First-principles data

formula & space group & case & theory & binding energy E$_{b}$ of one inserted O atom [eV] & V(host + one O atom) − V(host) [Å³] & change in total magnetic moment of the cell on adding one O atom [Bohr magnetons] \\
\hline
orthorhombic ordered TiGe$_{0.5}$Si$_{1.5}$ & No. 59 & oxygen at an interstitial site (O$_{i}$) & r²SCAN & 1.05 & 12.9 & 0.00 \\